Computed values

At the r2SCAN meta-GGA level, SrRh2B2 in No. 70 shows an energy above hull of 0.0 meV/atom, a cohesive energy of 5.66 eV/atom, a states at Fermi level of 0.18 per eV per atom, an unenhanced Sommerfeld coefficient of 2.10 mJ/(mol K²) and a density of 6.94 g/cm³.